Simulation summary

Calculations on TaMoS₄ in P-6m2, #187 with PBE+D3(BJ) yield a cell volume of 108.2 Å³, a number of atoms in the cell of 6 and a volume per atom of 18.04 Å³. With PET-OMat-S (machine-learned potential), we obtain for CsLuSe₂ in P-3m1, #164 a cell volume of 128.2 Å³ and a number of formula units Z of 1. Calculations on Cs₂Mo₂O₇ in C2/c, #15 with r2SCAN yield a unit cell volume (44 atoms) of 966.2 Å³. Calculations on W2TiC3 in I4/mmm with PBEsol yield a conventional cell volume (Z = 2) of 121.6 Å³.